Calculated properties

crystal, symmetry, system, theory, remark, result
Zr2CN, R-3m, -, PBEsol, -, formation enthalpy -1.5 eV/atom
Sr3Ag2In9, Immm, -, r²SCAN, -, theoretical energy gap 0.0 eV
C24H16N2, P-1, -, HSE06, -, theoretical energy gap 2.2 eV
NiWSiO6, P312, -, r2SCAN+U, -, ρ 7.27 g cm⁻³; E_hull (compound itself excluded from the hull) 152 meV atom⁻¹
CsLi2Br2Cl, Cmcm, -, r2SCAN+rVV10, -, EFG Vzz (Cl) -2.33 ×10²¹ V/m²; asymmetry parameter of the electric field gradient at Cl 0.49; modulus of the chlorine nuclear quadrupole coupling e²Qq/h 4.61 MHz; frequency of the uppermost Cl NQR line 2.39 MHz
BSi2P, I-42d, -, TASK, -, directionally averaged hole effective mass (harmonic mean) 0.269 m₀
SnPtSe4, C2/m, "S substituting for Se (next to 2 Pt and 1 Sn), 1 in 24", rVV10, doubtful: the reference from which the result counts may be unsound, ΔE_sub -0.1 eV
NaBr·2H2O, P21/c, "Gd atom occupying a Na lattice site, in the growth regime where the defect forms most readily", r2SCAN+rVV10 with HSE06 band edges, further charges may be stable, E_form at the VBM (q = 0) 7.11 eV